First-principles data

Crystal	Space group	Method	Energy gain of the lowest magnetic state found (collinear or noncollinear) over the trial's own order [meV per magnetic atom]	Stabilisation energy of non-collinear magnetic order at fixed crystal structure [meV per magnetic atom]	Noncollinear stabilization energy relative to the most stable collinear configuration [meV per magnetic atom]	E(lowest coplanar or collinear) − E(noncoplanar) [meV per magnetic atom]	E$_{FM}$ − E$_{min}$ (minimum over collinear and non-collinear orders) [meV per magnetic atom]	Magnetisation with non-collinear order allowed [T]
O$_{12}$ReTi$_5$	#13	r²SCAN+U	0.0	0.0	0.0	0.0	33	0.00